Calculated properties

- ordered In₀.₂₅Ga₀.₇₅N [P3m1, No. 156]: r2SCAN mean vibrational wavenumber of the In sublattice 175 cm-1, mean vibrational wavenumber of the Ga sublattice 232 cm-1, mean vibrational wavenumber of the N sublattice 565 cm-1